* zinc-blende GaAs (space group F-43m), Te on As's site next to Zn on Ga's site: r2SCAN binding energy (Te_{As}^• + Zn_{Ga}′ → (Te_{As}–Zn_{Ga})^×, isolated defects minus complex) 0.46 eV
* 4H-SiC (space group P63mc), P on C's site next to interstitial O: HSE06 (remark: P_C–O_i(+1) is lower with its parts further apart) binding energy (P_{C}^• + O_{i}^× → (P_{C}–O_{i})^•, isolated defects minus complex) -0.14 eV
* fluorite calcium fluoride, substitutional La on the Ca site neighboring substitutional Na on the Ca site: HSE06 binding energy (La_{Ca}^• + Na_{Ca}^× → (La_{Ca}–Na_{Ca})^•, isolated defects minus complex) 0.21 eV, binding energy (La_{Ca}^• + Na_{Ca}′ → (La_{Ca}–Na_{Ca})^×, isolated defects minus complex) 0.59 eV, binding energy (La_{Ca}^× + Na_{Ca}′ → (La_{Ca}–Na_{Ca})′, isolated defects minus complex) 0.10 eV
* magnesium oxide (MgO), substitutional Li on the Mg site neighboring an O vacancy: HSE06 binding energy (E_F at the VBM, isolated defects minus complex) 0.99 eV, binding energy (E_F at midgap, isolated defects minus complex) 0.72 eV, binding energy (E_F at the CBM, isolated defects minus complex) 0.04 eV, binding energy (neutral defects, isolated defects minus complex) 4.12 eV
* zinc-blende AlAs (space group F-43m), Si on Al's site next to interstitial H: r2SCAN binding energy (Si_{Al}^• + H_{i}^• → (Si_{Al}–H_{i})^••, isolated defects minus complex) -0.35 eV, binding energy (Si_{Al}^• + H_{i}′ → (Si_{Al}–H_{i})^×, isolated defects minus complex) 0.68 eV
* hexagonal La2O3 (space group P-3m1), N on O's site next to Y on La's site: HSE06 (remark: a level of Y_La(-1) may be missing) binding energy (E_F at the CBM, isolated defects minus complex) -0.19 eV
* gallium phosphide (GaP), substitutional S on the P site neighboring substitutional S on the P site: r2SCAN binding energy (S_{P}^• + S_{P}^• → (S_{P}–S_{P})^••, isolated defects minus complex) -0.33 eV
* silicon (Si), substitutional Ge neighboring substitutional P: HSE06 binding energy (Ge_{Si}^× + P_{Si}^• → (Ge_{Si}–P_{Si})^•, isolated defects minus complex) 0.00 eV
* monoclinic zirconium dioxide (space group P21/c), substitutional La on the Zr site neighboring substitutional Y on the Zr site: HSE06 (remark: the host may rearrange around La_Zr–Y_Zr(+1); the host may rearrange around La_Zr(+1)) binding energy (La_{Zr}^• + Y_{Zr}^× → (La_{Zr}–Y_{Zr})^•, isolated defects minus complex) 0.93 eV
* cubic diamond (carbon), substitutional B neighboring interstitial H: HSE06 binding energy (B_{C}′ + H_{i}^• → (B_{C}–H_{i})^×, isolated defects minus complex) 2.60 eV, binding energy (B_{C}′ + H_{i}^× → (B_{C}–H_{i})′, isolated defects minus complex) -0.08 eV, binding energy (B_{C}′ + H_{i}′ → (B_{C}–H_{i})′′, isolated defects minus complex) -1.17 eV
* monoclinic hafnia, substitutional Sc on the Hf site neighboring substitutional Zr on the Hf site: PBE0 binding energy (Sc_{Hf}^× + Zr_{Hf}^× → (Sc_{Hf}–Zr_{Hf})^×, isolated defects minus complex) 0.00 eV, binding energy (Sc_{Hf}′ + Zr_{Hf}^× → (Sc_{Hf}–Zr_{Hf})′, isolated defects minus complex) 0.02 eV
* alpha-quartz SiO2 (space group P3221), Ga on Si's site next to interstitial H: PBE0 binding energy (Ga_{Si}^× + H_{i}^• → (Ga_{Si}–H_{i})^•, isolated defects minus complex) 0.72 eV, binding energy (Ga_{Si}′ + H_{i}^• → (Ga_{Si}–H_{i})^×, isolated defects minus complex) 1.89 eV, binding energy (Ga_{Si}′ + H_{i}′ → (Ga_{Si}–H_{i})′′, isolated defects minus complex) -0.94 eV